- CaLaAuGa (F-43m), 197Au Mössbauer spectrum: DFT-r2SCAN Au Mössbauer ΔE$_{Q}$ 0.00 mm/s